First-principles data

Cu<sub>3</sub>TaAs<sub>2</sub>I<sub>2</sub> (Cc, #9) | GGA-PBEsol | cell volume 761.5 Å³ | number of formula units Z 4
SnNi<sub>4</sub>S<sub>4</sub> (I-42m, #121) | PET-OMat-S (machine-learned potential) | unit cell volume 301.8 Å³ | number of formula units Z 2
Nb<sub>2</sub>TiC<sub>3</sub> (Immm, #71) | HSE | volume of the conventional unit cell 128.3 Å³ | number of formula units Z 2
silicon(IV) fluoride (SiF<sub>4</sub>) (I-43m, #217) | DFT-LDA | unit cell volume 133.3 Å³ | number of formula units Z 2
MgZrCo2 (Fm-3m) | GGA-PBEsol | unit cell volume (Z = 4) 225.9 Å³ | volume per atom 14.12 Å³
CaPd3Sb2 (C2/m) | r²SCAN | volume of the conventional unit cell 745.9 Å³ | number of atoms in the cell 36 | volume per atom 20.72 Å³
Y<sub>5</sub>Mg (P4/mmm, #123) | r²SCAN | conventional cell volume 189.1 Å³ | number of atoms in the cell 6 | volume per atom 31.52 Å³
Pd<sub>2</sub>AlGa (P4/mmm, #123) | MACE-MPA-0 (machine-learned potential) | unit cell volume (4 atoms) 58.37 Å³
ScAu<sub>4</sub>In (F-43m, #216) | r²SCAN | cell volume V (24 atoms) 467.0 Å³ | volume per atom 19.46 Å³
potassium aluminum double tungstate (KAlW<sub>2</sub>O<sub>8</sub>) (P-3m1, #164) | r²SCAN | cell volume (Z = 1) 188.2 Å³ | volume per atom 15.68 Å³
SrCuBiS<sub>3</sub> (P2<sub>1</sub>/m, #11) | SevenNet-l3i5 (machine-learned potential) | unit cell volume 288.7 Å³ | number of formula units Z 2
TiZr<sub>2</sub>SiO<sub>8</sub> (Cmm2, #35) | PBE+U | cell volume 267.4 Å³ | number of atoms in the cell 24 | volume per atom 11.14 Å³
Sc2Ge2O7 (C2/c) | MACE-MPA-0 (machine-learned potential) | unit cell volume (Z = 4) 565.2 Å³
Ba<sub>8</sub>La<sub>4</sub>Cu<sub>3</sub>O<sub>6</sub>N<sub>6</sub> (Immm, #71) | r²SCAN | unit-cell volume 1072 Å³ | number of atoms in the cell 54
Mg3O2S (C2/m) | r²SCAN+rVV10 | volume of the conventional unit cell (96 atoms) 1351 Å³
Sb3Ga2PAs4 (Imm2) | r²SCAN | volume of the unit cell 544.9 Å³ | number of formula units Z 2